Calculations on hexagonal ZIS (space group P-3m1, No. 164) with HSE06 + SOC yield a undoped Seebeck coefficient (a, 600 K) of -671 μV/K and a undoped Seebeck coefficient (a, 900 K) of -438 μV/K.
Calculations on the (001) surface of orthorhombic TiMnSi2 (space group Pbam, No. 55) with r2SCAN yield a surface energy of 1.97 J/m2.
With r2SCAN with HSE06 band edges, we obtain for a substitutional Cl impurity at the O site in mullite-type Bi2Al4O9 (crystallographic site 2d, (x, y, z) = (0, 0.5, 0.5)) (remark: further charges may be stable) a zero phonon line (hole capture at charge 0) of 3.69 eV, a relaxation energy (hole capture at charge 0) of 0.96 eV, a mean phonon energy (hole capture at charge 0) of 46 meV, a lower bound on the Huang Rhys factor (hole capture at charge 0) of 21.1, a classical barrier to nonradiative capture (hole capture at charge 0) of 1.93 eV and an emission peak if radiative (hole capture at charge 0) of 2.72 eV.
Calculations on orthorhombic BaP4Te2 (space group Pnma, No. 62) with HSE06 + SOC yield a undoped Seebeck coefficient (900 K) of -211 μV/K.
With r2SCAN, we obtain for orthorhombic Si3C (space group Imm2, No. 44) (-4.5% (001) biaxial strain) a volume of 14.0 Å³/atom.
Calculations on the (11-20) surface of trigonal CdZnSeS (space group P3m1, No. 156) (outermost layer CdZnSeS, subsurface CdZnSeS) with r2SCAN yield a computed gap at face of 1.70 eV.
Calculations on orthorhombic Ir2RhAg (space group Pmm2, No. 25) with PBEsol+DMFT yield a largest lasting moment of a d shell in the paramagnet of 0.108 μB, a largest instantaneous moment of a d shell of 1.260 μB and a mass enhancement of the quasiparticles of 1.069.
With r2SCAN, we obtain for Sr2NiZn7 (space group P-4m2) a width of hyperbolic range of 0.00 eV and a mean interband ε2 from 800 to 2500 nm of 39.
With HSE06, we obtain for C on O's site next to S on O's site in β-Ga2O3 (space group C2/m) (remark: C_O–S_O(+6) may not be converged; the host may rearrange around C_O–S_O(+6)) a binding energy (positive if they attract) (C_O(+4) + S_O(+2) → C_O–S_O(+6)) of -1.04 eV.
Calculations on Zn vacancy in MgZnTeSe (space group R3m) (in the growth that favours it most) with r2SCAN+rVV10 with HSE06 band edges (remark: further charges may be stable) yield a formation energy with Fermi level in mid gap of 0.95 eV.
Calculations on orthorhombic Ra2Y2O5 (space group Pbam, No. 55) with r2SCAN yield a volume of 18.6 Å³/atom.
With r2SCAN, we obtain for triclinic RbCdSbBr3Cl3 (space group P1, No. 1) a lowest optical phonon at the zone centre (negative if imaginary) of 25.26 cm⁻¹, a mean electronic relative permittivity of 3.237 and a long-wavelength refractive index (mean over directions) of 1.799.
With HSE06, we obtain for rhombohedral MgV(CO3)2 (space group R-3, No. 148) an electronic permittivity of 2.95, a refractive index of 1.72, a birefringence of 0.206, a reflectance below the gap of 0.070 and an electronic polarisability of 8.98 Å³ per formula unit.
Calculations on orthorhombic Y2IrSi (space group Amm2, No. 38) with PET-OMAD-S (machine-learned potential) yield a volume of 21.4 Å³/atom.
Calculations on Sc6MnAl2 (space group P-62m) with r2SCAN yield a width of hyperbolic range of 0.00 eV and a mean interband ε2 from 800 to 2500 nm of 33.
With r2SCAN, we obtain for tetragonal BaLa2PtO5 (space group P4/mbm, No. 127) (at 300 kelvin) a frequency below which heat is carried (50%) of 57 cm-1 and a frequency below which heat is carried (90%) of 297 cm-1.
With r2SCAN, we obtain for orthorhombic Ag2O3 (disilver trioxide) (space group Fdd2, No. 43) a powder d of 71.6 pm/V, a largest d with pump and harmonic polarised alike of 120 pm/V and a Miller ratio of 0.064 pm/V.
With r2SCAN, we obtain for rhombohedral Li6Ir2Ge (space group R-3m, No. 166) a volume of 13.4 Å³/atom.
Calculations on monoclinic LaPdGa11 (space group C2/m, No. 12) with r2SCAN yield an interband ε2 (3 eV) of 15 and an interband ε2 (5 eV) of 4.6.
Calculations on trigonal MgThUO6 (space group P-31c, No. 163) with r2SCAN yield a field gradient Vzz (Mg) of 0.32 ×10²¹ V/m², a field gradient's asymmetry (Mg) of 0.00, a quadrupole coupling size (Mg) of 1.55 MHz, a highest NQR line (Mg) of 0.464 MHz, a field gradient Vzz (Th) of -9.72 ×10²¹ V/m² and a field gradient's asymmetry (Th) of 0.00.
With r2SCAN+rVV10 with HSE06 band edges, we obtain for ZnTe(110) covered by SrPd2(110) (remark: this method failed a lab check: a barrier's change between two metals on one substrate) an electron barrier of 1.28 eV and a hole barrier of 0.75 eV.
With HSE06, we obtain for rhombohedral Co10Ge3O16 (space group R-3m, No. 166) a computed band gap of 3.24 eV.
Calculations on hexagonal LaIn2 (space group P6/mmm, No. 191) with r2SCAN yield a field gradient Vzz (La) of -2.34 ×10²¹ V/m², a field gradient's asymmetry (La) of 0.00, a quadrupole coupling size (La) of 11.7 MHz, a highest NQR line (La) of 2.50 MHz, a field gradient Vzz (In) of 3.79 ×10²¹ V/m² and a field gradient's asymmetry (In) of 0.00.
With r2SCAN, we obtain for tetragonal Ru8Si (space group I4/mmm, No. 139) an elastic constant C33 of 485.7 GPa, an elastic constant C44 of 172.5 GPa, a Poisson's ratio (Hill average) of 0.294, a longitudinal speed of sound in a polycrystal of 6.584 km/s, a transverse speed of sound in a polycrystal of 3.557 km/s and an elastic Debye temperature of 496.7 K.
Calculations on RbSrLaBr6 (space group P-31c) with r2SCAN+rVV10 shifted to the HSE06 gap yield a refractive index at long wavelengths of 1.68, an electronic permittivity of 2.81, a refractive index at 589 nm of 1.70, a birefringence at long wavelengths of 0.016, a birefringence at 589 nm of 0.017 and a Abbe number of 36.
In the lab, unstrained MgGeO3 (phase not stated) shows a refractive index of 1.755 (at 589 nm, middle principal value). Calculations on CaIrO3-type magnesium metagermanate (+0.5% (100) biaxial strain) with PBEsol yield a lowest optical phonon at the zone centre (negative if imaginary) of 120.8 cm⁻¹, a mean electronic relative permittivity of 4.032 and a long-wavelength refractive index (mean over directions) of 2.008.
Calculations on WCoNi2 (space group I-4m2) with r2SCAN yield a states at the Fermi level per eV per atom of its element (W 5d) of 0.60, a states at the Fermi level per eV per atom of its element (Co 3d) of 0.65 and a states at the Fermi level per eV per atom of its element (Ni 3d) of 0.44.
With HSE06, we obtain for triclinic rubidium dichromate a computed band gap of 4.27 eV.
With r2SCAN+SOC, we obtain for a neutral In antisite on the Ir site in orthorhombic IrCuIn4 (space group Fmmm, No. 69) (24-site supercell, all Δμ = 0 relative to the elemental phases) (remark: doubtful: it includes the strain energy of another functional's geometry) a formation energy of 1.36 eV.
Calculations on monoclinic ZrTiVO6 (space group P21/c, No. 14) with r2SCAN+U yield a volume of 10.4 Å³/atom.
With r2SCAN+rVV10, we obtain for amorphous La56Al33Zr11 oxide (remark: a learned potential made the glass; this method failed its lab check; its conductivities tend to be low) a Allen-Feldman thermal conductivity (100 K) of 0.409 W/(m K), a Allen-Feldman thermal conductivity (150 K) of 0.554 W/(m K), a Allen-Feldman thermal conductivity (200 K) of 0.654 W/(m K), a Allen-Feldman thermal conductivity (250 K) of 0.723 W/(m K), a Allen-Feldman thermal conductivity (400 K) of 0.827 W/(m K) and a Allen-Feldman thermal conductivity (500 K) of 0.858 W/(m K).
With r2SCAN with HSE06 band edges, we obtain for Ta vacancy in Sr2RhTaO6 (space group I4/m) (in the growth that favours it most) (remark: further charges may be stable) a formation energy with Fermi level at valence band top (charge -4) of 7.95 eV and a formation energy with Fermi level at valence band top (charge -5) of 9.57 eV.